* tetragonal RuNdAsO [P4/nmm]: PBEsol+DMFT electronic heat capacity coefficient γ 2.732 mJ/(mol K²)
* orthorhombic intermetallic LaTi3 [Cmmm]: PBEsol+DMFT electronic heat capacity coefficient γ 17.144 mJ/(mol K²)
* tetragonal BaNi2As2 [I4/mmm]: PBEsol+DMFT electronic heat capacity coefficient γ 9.925 mJ/(mol K²)
* orthorhombic intermetallic TaNbMn [Imma]: PBEsol+DMFT electronic heat capacity coefficient γ 21.516 mJ/(mol K²)
* trigonal intermetallic IrCo5Ni4 [P3m1], under 7.5 GPa: PBEsol+DMFT electronic heat capacity coefficient γ 114.6 mJ/(mol K²)
* tetragonal intermetallic NbCo2Pt [P4/mmm]: PBEsol+DMFT electronic heat capacity coefficient γ 17.516 mJ/(mol K²)
* trigonal molybdenum vanadium tin selenide (Mo2VSnSe8) [P3m1]: PBEsol+DMFT electronic heat capacity coefficient γ 24.78 mJ/(mol K²)
* monoclinic zirconium tungsten niobium carbide (ZrW2NbC4) [C2/m]: PBEsol+DMFT electronic heat capacity coefficient γ 5.056 mJ/(mol K²)
* Ti3Rh [Cmcm]: PBEsol+DMFT electronic heat capacity coefficient γ 10.908 mJ/(mol K²)
* tetragonal calcium cobalt gold germanide (CaCoAuGe2) [I-4m2]: PBEsol+DMFT electronic heat capacity coefficient γ 24.965 mJ/(mol K²)
* orthorhombic intermetallic V2Mn3Al [Cmmm], uniaxial ε_[100] = +1.6%, ε⊥ = 0: PBEsol+DMFT electronic heat capacity coefficient γ 49.668 mJ/(mol K²)
* orthorhombic holmium nickel germanide (HoNiGe2) [Cmcm], (001)-oriented surface, film 4.1 angstroms in thickness: PBEsol+DMFT electronic heat capacity coefficient γ 9.116 mJ/(mol K²)
* Ti2VSi3 [Amm2]: PBEsol+DMFT electronic heat capacity coefficient γ 12.144 mJ/(mol K²)
* orthorhombic intermetallic V2Ni3Pd3 [Pmmn], 2/2 superlattice: PBEsol+DMFT electronic heat capacity coefficient γ 21.392 mJ/(mol K²)
* hexagonal intermetallic NiAg2Sn2 [P-6m2]: PBEsol+DMFT electronic heat capacity coefficient γ 4.790 mJ/(mol K²)
* tetragonal intermetallic TiW2Al5 [P4/mmm], +0.5% axial strain in the [110] direction: PBEsol+DMFT electronic heat capacity coefficient γ 11.240 mJ/(mol K²)
* tetragonal intermetallic CoPt6In [P4/mmm], (001) plane strained biaxially by -0.5%: PBEsol+DMFT (remark: not the ground state) electronic heat capacity coefficient γ 53.888 mJ/(mol K²)
* monoclinic intermetallic RhCo2Ni8 [C2/m]: PBEsol+DMFT electronic heat capacity coefficient γ 185.8 mJ/(mol K²)
* cubic intermetallic Rh3Au [Pm-3m]: PBEsol+DMFT electronic heat capacity coefficient γ 28.744 mJ/(mol K²)
* orthorhombic Co4La2Sb3As [Amm2]: PBEsol+DMFT electronic heat capacity coefficient γ 82.65 mJ/(mol K²)
* B2 RuZr [Pm-3m]: PBEsol+DMFT electronic heat capacity coefficient γ 1.318 mJ/(mol K²)
* orthorhombic hafnium zirconium molybdenum carbide (Hf2ZrMoC4) [Pmmm]: PBEsol+DMFT electronic heat capacity coefficient γ 8.200 mJ/(mol K²)
* FeNi3S4 [P-43m], +3% biaxial strain in the (001) plane, other dimensions held: PBEsol+DMFT electronic heat capacity coefficient γ 30.992 mJ/(mol K²)
* tetragonal intermetallic Ni8Ag [I4/mmm]: PBEsol+DMFT electronic heat capacity coefficient γ 204.21 mJ/(mol K²)
* tetragonal strontium rhodium silicide (SrRhSi) [P4/nmm]: PBEsol+DMFT electronic heat capacity coefficient γ 3.351 mJ/(mol K²)
* L12 Co3Ti [Pm-3m]: PBEsol+DMFT electronic heat capacity coefficient γ 24.784 mJ/(mol K²)
* B2 ruthenium aluminide (RuAl), -4.5% axial strain in the [111] direction: PBEsol+DMFT electronic heat capacity coefficient γ 4.334 mJ/(mol K²)
* tetragonal titanium tantalum antimonide (TiTaSb) [I4/mmm]: PBEsol+DMFT electronic heat capacity coefficient γ 4.965 mJ/(mol K²)
* monoclinic palladium gold tin antimonide (PdAu2Sn2Sb2) [C2/m]: PBEsol+DMFT electronic heat capacity coefficient γ 7.476 mJ/(mol K²)
* tetragonal iron telluride (Fe5Te4) [I4/m]: PBEsol+DMFT electronic heat capacity coefficient γ 207.72 mJ/(mol K²)
* cubic intermetallic HfNbMn2 (110) [Fm-3m], film 6.5 angstroms in thickness: PBEsol+DMFT electronic heat capacity coefficient γ 44.72 mJ/(mol K²)
* rhombohedral intermetallic Sc2MoGa3 [R-3m]: PBEsol+DMFT electronic heat capacity coefficient γ 13.608 mJ/(mol K²)